DFT results

dhcp K; PBE; unit-cell volume 288.4 Å³; number of atoms in the cell 4
HfNbC2 in P4/mmm; SevenNet-0 (machine-learned potential); unit-cell volume (4 atoms) 47.74 Å³; volume per atom 11.93 Å³
chalcopyrite MgSiP$_{2}$ in I$\bar{4}$2d, tetragonal; PBEsol+D3(BJ); unit-cell volume 322.8 Å³; number of atoms in the cell 16
Fe1 Ga1 Ir2 in Cmcm, orthorhombic; r2SCAN; unit-cell volume (32 atoms) 435.8 Å³
Al1 B1 Fe1 Pd6 in P4, tetragonal; r2SCAN; unit-cell volume (18 atoms) 251.6 Å³
F2 Ge1 in P2$_{1}$2$_{1}$2$_{1}$, orthorhombic; rev-vdW-DF2 (remark: doubtful: two programs disagree under rev-vdW-DF2); unit-cell volume (12 atoms) 189.0 Å³
C2 Y3 in R$\bar{3}$c, rhombohedral; r2SCAN; unit-cell volume (hexagonal axes) 590.4 Å³; number of formula units Z 6
kesterite Cu$_{2}$ZnSnS$_{4}$; PBEsol; unit-cell volume (16 atoms) 310.5 Å³; volume per atom 19.41 Å³